First-principles data

CdCu2Se2SiTe2 (Fmm2, #42), calculated at 600 K; r2SCAN+rVV10; frequency below which heat is carried (50%): 26 cm-1; frequency below which heat is carried (90%): 68 cm-1